| compound | space group | functional | remark | min. optical phonon freq. at Γ (imag. as negative) [cm⁻¹] |
|---|---|---|---|---|
| Mg2Zn3S4Se | I-4m2 | GGA-PBEsol | doubtful: two programs disagree under PBEsol | 53.19 |
| NaGaVO4 | I-4 | GGA-PBEsol | - | 126.1 |